First-principles data

Q: What does r²SCAN+rVV10 give for Tl(NH<sub>3</sub>)<sub>2</sub>Br in C2/c, monoclinic?
A: The m<sub>e</sub>*[100] is 0.73 m₀, the electron effective mass along [010] is 0.78 m₀ and the m<sub>e</sub>* (⊥ ab) is 1.1 m₀.

Task: estimate the r²SCAN+rVV10 result for CaMn<sub>2</sub>Bi<sub>2</sub> in P-3m1, trigonal.
Answer: electron mass m* in the basal (ab) plane 0.75 m₀ and electron effective mass along c 2.1 m₀

Q: What does r²SCAN+U give for Na2NiNpO6 in I4/mmm?
A: The electron mass m* in the basal (ab) plane is 1.1 m₀.

Q: What does r2SCAN give for NaLi<sub>6</sub>BiO<sub>6</sub> in R-3m, rhombohedral?
A: The electron mass m* in the basal (ab) plane is 0.50 m₀ and the electron effective mass along c is 0.59 m₀.

Q: What does r²SCAN+rVV10 give for Ba<sub>5</sub>PdSe<sub>4</sub> in I4/mmm, tetragonal?
A: The electron mass m* in the basal (ab) plane is 0.17 m₀.

Task: estimate the r²SCAN+rVV10 result for NH<sub>4</sub>SnBr<sub>3</sub> in R3, rhombohedral.
Answer: electron mass m* in the basal (ab) plane 0.59 m₀ and electron effective mass along c 0.34 m₀

Task: estimate the r2SCAN result for NaGeNbO5 in C2/c.
Answer: electron effective mass m<sub>e</sub>* at 2° from c 0.56 m₀, electron effective mass along [010] 1.5 m₀ and m<sub>e</sub>* at 2° from the (100) plane normal 1.7 m₀

Task: estimate the r²SCAN+U result for Na<sub>5</sub>Ni<sub>6</sub>O<sub>12</sub> in P1, triclinic.
Answer: electron effective mass at 11° from [11−1] 1.9 m₀, electron effective mass at 17° from [101] 3.2 m₀ and electron effective mass at 13° from [1−1−1] 7.0 m₀

Q: What does r2SCAN give for NaZnInF<sub>4</sub> in P2<sub>1</sub>/m, monoclinic?
A: The m<sub>e</sub>* (⊥ ab) is 0.51 m₀, the m<sub>e</sub>*[100] is 1.1 m₀ and the electron effective mass along [010] is 1.6 m₀.

Q: What does r²SCAN+rVV10 give for Tl2CeNp2S6 in C2/m?
A: The m<sub>e</sub>*[100] is 0.85 m₀, the electron effective mass along [010] is 1.1 m₀ and the m<sub>e</sub>* (⊥ ab) is 31 m₀.

Task: estimate the r²SCAN+rVV10 result for C<sub>14</sub>H<sub>12</sub>N<sub>4</sub> in P-1, triclinic.
Answer: effective mass of electrons at an angle of 19° to the normal of the ab plane 2.6 m₀ and electron effective mass along a direction 18° from [100] 4.8 m₀

Task: estimate the r²SCAN+rVV10 result for KNaHfCl<sub>6</sub> in P-31c, trigonal.
Answer: electron mass m* in the basal (ab) plane 11 m₀ and electron effective mass along c 22 m₀

Task: estimate the r2SCAN result for K4CuNp3O12 in I4/mmm.
Answer: electron mass m* in the basal (ab) plane 3.0 m₀

Q: What does r²SCAN+rVV10 give for C<sub>16</sub>H<sub>13</sub>N<sub>3</sub>O<sub>5</sub>S in P-1, triclinic?
A: The electron effective mass along a direction 13° from [100] is 4.1 m₀ and the conduction-band effective mass 18° off the ac-plane normal is 9.6 m₀.

Q: What does r2SCAN give for AgPO<sub>3</sub> in P2<sub>1</sub>/c, monoclinic?
A: The m<sub>e</sub>* at 28° from the (100) plane normal is 0.50 m₀, the electron effective mass along [010] is 0.53 m₀ and the electron effective mass at 6° from [10−1] is 0.69 m₀.

Q: What does r²SCAN+rVV10 give for RbTbCdBr<sub>6</sub> in P-31c, trigonal?
A: The electron mass m* in the basal (ab) plane is 0.65 m₀ and the electron effective mass along c is 6.1 m₀.